B2 O4 V1 [C2/c, no. 15], temperature: 300
functional: HSE06
remark: without scattering by spins
highest principal lattice thermal conductivity at 300 K from the Peierls–Boltzmann equation with the HSE06 hybrid functional: 49.50 W m⁻¹ K⁻¹
directionally averaged lattice thermal conductivity κL of the isotopically pure crystal at 300 K from the HSE06 phonon BTE: 41.15 W m⁻¹ K⁻¹
a-axis lattice thermal conductivity at 300 K (BTE, HSE06): 36.48 W m⁻¹ K⁻¹
b-axis lattice thermal conductivity at 300 K (HSE06, phonon BTE): 38.38 W m⁻¹ K⁻¹
BTE-predicted c-direction phonon thermal conductivity κph at 300 K in HSE06: 49.40 W m⁻¹ K⁻¹

K1 Pr1 Te2 [R3̄m, no. 166], p-type conduction
functional: r2SCAN+SOC
Seebeck coefficient S at T = 600 K and doping concentration 1e+18 cm⁻³: 511 μV K⁻¹
Seebeck coefficient S at T = 600 K and doping concentration 1e+19 cm⁻³: 317 μV K⁻¹
Seebeck coefficient S at T = 600 K and doping concentration 1e+20 cm⁻³: 153 μV K⁻¹
Seebeck coefficient S at T = 600 K and doping concentration 1e+21 cm⁻³: 57 μV K⁻¹